formula & symmetry & case & theory & remark & result \\
\hline
Ca$_{4}$ZnCdAs$_{4}$ & No. 8 & - & GGA-PBEsol & - & lowest optical phonon at the zone centre (negative if imaginary) 75.43 cm⁻¹ \\
LiO$_{2}$Cl & No. 63 & under 3 GPa & rev-vdW-DF2 & doubtful: the differences between the cells may be largely numerical noise or rounding & lowest optical phonon at the zone centre (negative if imaginary) 37.22 cm⁻¹ \\
TaTiW8 & P-1 & - & GGA-PBEsol & - & lowest optical phonon at the zone centre (negative if imaginary) 131.0 cm⁻¹ \\
CaAuZn$_{2}$Si & No. 107 & - & r²SCAN & - & lowest optical phonon at the zone centre (negative if imaginary) 86.13 cm⁻¹ \\
NaMg$_{2}$AlS$_{4}$ & No. 121 & - & r2SCAN+D3(BJ) & - & lowest optical phonon at the zone centre (negative if imaginary) 115.6 cm⁻¹; mean electronic relative permittivity 3.761; long-wavelength refractive index (mean over directions) 1.939; birefringence (extraordinary less ordinary index) 0.014 \\
rhombohedral RbK₄AuAs₂ & R3̄m & - & GGA-PBEsol & - & lowest optical phonon at the zone centre (negative if imaginary) 43.21 cm⁻¹ \\
Ga$_{2}$SiSe & No. 122 & under biaxial strain of -0.5% in the (100) plane & GGA-PBEsol & - & lowest optical phonon at the zone centre (negative if imaginary) 66.16 cm⁻¹ \\
Sr$_{2}$CuO$_{3}$ & No. 71 & under biaxial strain of -1.2% in the (001) plane & HSE12 & - & lowest optical phonon at the zone centre (negative if imaginary) 118.5 cm⁻¹ \\
tetragonal TiIr & - & - & PET-OMAD-S (machine-learned potential) & - & lowest optical phonon at the zone centre (negative if imaginary) 168.7 cm⁻¹ \\
Na$_{3}$PO$_{4}$ & No. 121 & - & HSE & - & lowest optical phonon at the zone centre (negative if imaginary) 137.4 cm⁻¹ \\
MnFe$_{2}$Si & No. 225 & +3.6% shear deformation between [110] and [001] & HSE & doubtful: the cells may be in different spin or electronic states, so their differences needn't come from the stated change & lowest optical phonon at the zone centre (negative if imaginary) 176.7 cm⁻¹ \\
TiNBr & No. 166 & -3% [11$\bar{2}$0] uniaxial strain, lateral dimensions fixed & optB88-vdW & - & lowest optical phonon at the zone centre (negative if imaginary) 81.27 cm⁻¹ \\
AgCuIn$_{2}$Te$_{4}$ & No. 121 & +2% (001) biaxial strain, out-of-plane dimension fixed & r²SCAN & - & lowest optical phonon at the zone centre (negative if imaginary) 40.99 cm⁻¹ \\
Fe$_{2}$As$_{2}$O$_{7}$ & No. 12 & - & CHGNet 0.3.0 (machine-learned potential) & doubtful: it relaxed to a cell whose proportions differ from the given one's by over 8% & lowest optical phonon at the zone centre (negative if imaginary) -71.01 cm⁻¹ \\
LaHf2Zn & P4/mmm & - & AM05 & - & lowest optical phonon at the zone centre (negative if imaginary) 72.04 cm⁻¹ \\
PbCl$_{4}$ & No. 121 & under 3 GPa & sX-LDA & - & lowest optical phonon at the zone centre (negative if imaginary) 68.18 cm⁻¹ \\
Ge₄SSeTe₂ & #166 & at 1.5 GPa & GGA-PBEsol & - & lowest optical phonon at the zone centre (negative if imaginary) -83.67 cm⁻¹ \\
B4PAsSb2 & Pmm2 & - & PET-MAD-S 1.6 (machine-learned potential) & - & lowest optical phonon at the zone centre (negative if imaginary) 113.9 cm⁻¹ \\
C3H5AuFN & P21/m & - & rVV10 & - & lowest optical phonon at the zone centre (negative if imaginary) 30.62 cm⁻¹ \\
VPO$_{5}$ & No. 129 & - & rVV10 & doubtful: two programs disagree under rVV10 & lowest optical phonon at the zone centre (negative if imaginary) 41.23 cm⁻¹ \\
Cd$_{4}$SSe$_{3}$ & No. 160 & under biaxial strain of +1% in the (0001) plane & r²SCAN & - & lowest optical phonon at the zone centre (negative if imaginary) 28.45 cm⁻¹ \\
CdGePSb & No. 24 & - & PET-OMat-S (machine-learned potential) & - & lowest optical phonon at the zone centre (negative if imaginary) 43.07 cm⁻¹ \\
Sn$_{2}$Ge$_{3}$S$_{2}$Te$_{3}$ & No. 8 & +0.5% axial strain in the [100] direction & GGA-PBEsol & - & lowest optical phonon at the zone centre (negative if imaginary) 37.03 cm⁻¹ \\
Cd4MnSe2Te3 & Imm2 & - & r²SCAN & not the ground state & lowest optical phonon at the zone centre (negative if imaginary) 29.56 cm⁻¹ \\